crystal  symmetry  case  lab value  functional  remark  minimum of the magnetic-ion character at the VBM and at the CBM (DMFT, 0 if gapless or if the gap is set by a wide band) [%]  electronic heat capacity coefficient by DMFT [mJ/(mol K²)]
LaNiGe3  I4mm  -  -  r2SCAN+DMFT at 600 K with a fixed double counting  -  0.00  2.60
Ta2Cr3B4  P21/c  -  -  r2SCAN+DMFT at 600 K with a fixed double counting  -  0.00  11.34
Co5Ni2In11  C2  double counting: fixed, bands: pbesol, kelvin: 600  -  PBEsol+DMFT at 600 K with a fixed double counting  -  0.00  128
ThFeSi  P4/nmm  double counting: fixed, bands: pbesol, kelvin: 600  -  PBEsol+DMFT at 600 K with a fixed double counting  -  0.00  8.7
ZrNbGa  I4/mmm  -  -  r2SCAN+DMFT at 600 K with a fixed double counting  -  0.00  6.57
VRh  I41/amd  double counting: fixed, bands: pbesol, kelvin: 600  -  PBEsol+DMFT at 600 K with a fixed double counting  -  0.00  7.4
GdNiSi2  Cmcm  -  -  r2SCAN+DMFT at 600 K with a fixed double counting  -  0.00  3.80
V3GaN  Cmcm  -  -  r2SCAN+DMFT at 600 K with a fixed double counting  -  0.00  11.45
MoCrC  Pna21  double counting: fixed, bands: pbesol, kelvin: 600  -  PBEsol+DMFT at 600 K with a fixed double counting  -  0.00  8.1
Sc3Co2  C2/m  -  -  PBEsol+DMFT at 600 K with a fixed double counting  -  0.00  11.70
Mo3Co3C  Fd-3m  -  -  PBEsol+DMFT at 600 K with a fixed double counting  -  0.00  41.23
TiCuGe  Pnma  -  -  r2SCAN+DMFT at 600 K with a fixed double counting  -  0.00  5.01
V2PtC  P63/mmc  -  -  r2SCAN+DMFT at 600 K with a fixed double counting  -  0.00  5.84
V4Mo3Al  P4/mmm  -  -  r2SCAN+DMFT at 600 K with a fixed double counting  -  0.00  12.16
V2RuN  P63/mmc  -  -  r2SCAN+DMFT at 600 K with a fixed double counting  -  0.00  6.32
TiNbIr2  P4/mmm  -  -  PBEsol+DMFT at 600 K with a fixed double counting  -  0.00  3.68
Ti4FeCo  F-43m  double counting: fixed, bands: r2scan, kelvin: 600  -  r2SCAN+DMFT at 600 K with a fixed double counting  -  0.00  23.4
ErCoGe  P-62m  -  -  PBEsol+DMFT at 600 K with a fixed double counting  4f levels left out  0.00  9
Ti3CBi  Cmcm  -  -  PBEsol+DMFT at 600 K with a fixed double counting  -  0.00  9.0
C54 titanium disilicide (TiSi2)  -  -  Sommerfeld coefficient 3.36 mJ/(mol K²) (face-centred orthorhombic, single crystal, low-temperature heat capacity)  PBEsol+DMFT at 600 K with a fixed double counting  -  0.00  2.94
NbVSe4  P63/mmc  double counting: fixed, bands: pbesol, kelvin: 600  -  PBEsol+DMFT at 600 K with a fixed double counting  -  0.00  24.6
Ti4Fe3Zn5  P-6m2  double counting: fixed, bands: r2scan, kelvin: 600  -  r2SCAN+DMFT at 600 K with a fixed double counting  -  0.00  72
ErNbSi  I4/mmm  double counting: fixed, bands: r2scan, kelvin: 600  -  r2SCAN+DMFT at 600 K with a fixed double counting  4f levels left out  0.00  9.15
Ti4Mn2N  Fd-3m  double counting: fixed, bands: r2scan, kelvin: 600  -  r2SCAN+DMFT at 600 K with a fixed double counting  -  0.00  21.7